First-principles data

phosphorus pentasulfide (P2S5) [Fdd2, no. 43] by GGA-PBEsol -> unit-cell volume 1371 Å³, number of formula units Z 8
Rb2HfClBr5 [I4mm, no. 107] by PET-OMAD-S (machine-learned potential) -> unit-cell volume (18 atoms) 584.0 Å³
TiTa2Nb3N6 [P3m1, no. 156] by OFR2 -> unit-cell volume 127.0 Å³, number of formula units Z 1
Cu2ZnSi [R3m, no. 160] by r2SCAN meta-GGA -> unit-cell volume (hexagonal axes, 12 atoms) 149.4 Å³, volume per atom 12.45 Å³
NaMg5 [P6/mmm, no. 191] by SevenNet-l3i5 (machine-learned potential) -> unit-cell volume 164.0 Å³, number of atoms in the cell 6
ruthenium monosilicide (RuSi) [F-43m, no. 216] by DFT-LDA -> unit-cell volume 143.9 Å³, number of formula units Z 4
Tc4Al11 [C2/m] by r2SCAN meta-GGA -> unit-cell volume (30 atoms) 433.2 Å³, volume per atom 14.44 Å³
Ga3PAs2 [Cm, no. 8] by SevenNet-l3i5 (machine-learned potential) -> unit-cell volume (Z = 4) 543.9 Å³
hexagonal cobalt(II) oxide by r²SCAN+U -> unit-cell volume 47.76 Å³, number of formula units Z 2, volume per atom 11.94 Å³
Zr4Ta2SiC4 [C2/m, no. 12] by SevenNet-l3i5 (machine-learned potential) -> unit-cell volume 324.4 Å³, number of atoms in the cell 22
cristobalite-type boron arsenate [I-4, no. 82] by GGA-PBEsol -> unit-cell volume (12 atoms) 138.6 Å³
NaCl-type sodium iodide by MS2 -> unit-cell volume 267.9 Å³, number of atoms in the cell 8, volume per atom 33.49 Å³
Rh2NiInB [P4/mmm] by OFR2 -> unit-cell volume 65.19 Å³, number of formula units Z 1
Mn3PtN antiperovskite by r2SCAN meta-GGA -> unit-cell volume 63.55 Å³, number of atoms in the cell 5
hexagonal diamond (carbon) by rev-vdW-DF2 -> unit-cell volume 22.78 Å³, number of atoms in the cell 4
palladium(II) selenide (PdSe) [R-3m, no. 166] by vdW-DF2 -> unit-cell volume (hexagonal axes, 12 atoms) 273.3 Å³
PtSe2 [C2/m] by r²SCAN+D3(BJ) -> unit-cell volume (12 atoms) 261.7 Å³, volume per atom 21.81 Å³
LiTe2Cl3 [C2/m, no. 12] by r²SCAN+D4 -> unit-cell volume (24 atoms) 701.3 Å³
Nb3Pd2 [I4/mmm] by r2SCAN meta-GGA -> unit-cell volume (Z = 2) 165.2 Å³, volume per atom 16.52 Å³
BaZnAgSnGe [Imm2, no. 44] by PET-OMAD-S (machine-learned potential) -> unit-cell volume (10 atoms) 234.9 Å³, volume per atom 23.49 Å³
Hg2SiGeP4 [I-4, no. 82] by OFR2 -> unit-cell volume 346.2 Å³, number of formula units Z 2
Rb2TeBr4I2 [I4/m, no. 87] by r2SCAN meta-GGA -> unit-cell volume (18 atoms) 703.5 Å³, volume per atom 39.09 Å³
Y2IrO5 [P-1, no. 2] by r2SCAN meta-GGA -> unit-cell volume 208.2 Å³, number of formula units Z 2, volume per atom 13.01 Å³
MoSTe [R3m] by r²SCAN+D3(BJ) -> unit-cell volume (hexagonal axes) 191.1 Å³, number of formula units Z 3